Computed values

We ran DFT (LDA) on ScSb3Se4TeS [Pm] and found that its volume of the unit cell (10 atoms) is 254.4 Å³. We ran SevenNet-0 (machine-learned potential) on Cs2Zn2BiP [P-6m2] and found that its volume of the unit cell is 208.2 Å³ and its number of atoms in the cell is 6. We ran DFT-HSE06 on NbTa2 [Fd-3m] and found that its volume of the unit cell is 449.5 Å³ and its number of atoms in the cell is 24. When CaAcZn2 [Fm-3m] is calculated with DFT-r2SCAN, the volume of the unit cell (Z = 4) is 437.6 Å³. When In4GaP3As2 [R3m] is calculated with DFT-HSE06, the volume of the unit cell (hexagonal axes) is 771.3 Å³ and the number of formula units Z is 3. When BaNbRhAs2 [I-4m2] is calculated with DFT-r2SCAN, the volume of the unit cell is 228.3 Å³ and the number of atoms in the cell is 10. We ran DFT-PBE on Sc2CoMoO6 [C2/m] (remark: doubtful) and found that its volume of the unit cell is 234.7 Å³, its number of atoms in the cell is 20 and its volume per atom is 11.74 Å³. We ran revTPSS on InTi2O5 [C2/m] and found that its volume of the unit cell is 404.2 Å³ and its number of atoms in the cell is 32. When Na4CrO2F3 [C2/m] is calculated with r2SCAN+rVV10, the volume of the unit cell (40 atoms) is 442.4 Å³. When CoAuInBi [Pmn2_1] is calculated with DFT-PBEsol, the volume of the unit cell (Z = 2) is 159.3 Å³ and the volume per atom is 19.91 Å³. We ran PET-OMat-S (machine-learned potential) on ScCo2Al2 [I4/mmm] and found that its volume of the unit cell is 154.2 Å³, its number of formula units Z is 2 and its volume per atom is 15.42 Å³. We ran DFT-r2SCAN on CdZnS2 [P3m1] and found that its volume of the unit cell is 89.75 Å³, its number of formula units Z is 1 and its volume per atom is 22.44 Å³. We ran MACE-MPA-0 (machine-learned potential) on rock-salt BiSe and found that its volume of the unit cell (8 atoms) is 231.2 Å³. We ran optB88-vdW on NaCl-type PrAs and found that its volume of the unit cell (Z = 4) is 224.5 Å³. When thortveitite-type Cd2As2O7 [C2/m] is calculated with PET-OMat-S+D3(BJ) (machine-learned potential), the volume of the unit cell (22 atoms) is 311.0 Å³ and the volume per atom is 14.13 Å³. We ran DFT-r2SCAN on CsCl-type HfCo and found that its volume of the unit cell (2 atoms) is 31.68 Å³. When KAuTe [Cmcm] is calculated with r2SCAN+rVV10, the volume of the unit cell (Z = 4) is 404.0 Å³. We ran r2SCAN+rVV10 on La2NiSn3 [Pmm2] and found that its volume of the unit cell (Z = 1) is 160.4 Å³. When In2AlN3 [P3m1] is calculated with DFT-PBEsol, the volume of the unit cell (6 atoms) is 82.61 Å³. We ran DFT-r2SCAN on CdRh2S4 [Fd-3m] and found that its volume of the unit cell is 1061 Å³ and its number of atoms in the cell is 56. We ran MACE-MPA-0 (machine-learned potential) on MgGeSe3 [R-3] and found that its volume of the unit cell (hexagonal axes) is 699.3 Å³ and its number of formula units Z is 6. When Li3OCl [Pm-3m] is calculated with MACE-MPA-0 (machine-learned potential), the volume of the unit cell is 60.07 Å³ and the number of formula units Z is 1. When AgYTe2 [R3m] is calculated with r2SCAN+SOC, the volume of the unit cell (hexagonal axes) is 440.3 Å³ and the number of atoms in the cell is 12. We ran DFT-r2SCAN on Ce3PtZrO9 [Fmmm] and found that its volume of the unit cell (Z = 8) is 1444 Å³ and its volume per atom is 12.89 Å³. We ran DFT-r2SCAN on Cu2MnGeTe4 [Fmm2] and found that its volume of the unit cell (Z = 4) is 891.7 Å³. When LaOI [R-3m] is calculated with r2SCAN+rVV10, the volume of the unit cell (hexagonal axes, Z = 6) is 486.4 Å³ and the volume per atom is 27.02 Å³. We ran PBEsol+D3(BJ) on InB4NSb4 [R3m] and found that its volume of the unit cell (hexagonal axes) is 515.9 Å³ and its number of atoms in the cell is 30. We ran PET-MAD-S 1.6 (machine-learned potential) on Mg2HfZrRh2Ga2 [Fmm2] and found that its volume of the unit cell (64 atoms) is 1108 Å³. When Ti2Pd2Pb [P4/mbm] is calculated with DFT-r2SCAN, the volume of the unit cell is 175.5 Å³ and the number of formula units Z is 2. We ran DFT-r2SCAN on Fe4TeSe3S4 [Cm] and found that its volume of the unit cell is 377.0 Å³, its number of formula units Z is 2 and its volume per atom is 15.71 Å³. When Ni3SiTe5 [P31m] is calculated with DFT (LDA), the volume of the unit cell (Z = 1) is 185.3 Å³ and the volume per atom is 20.59 Å³. When Ag2HfSe2S [Cmc2_1] is calculated with r2SCAN+rVV10, the volume of the unit cell (24 atoms) is 592.3 Å³.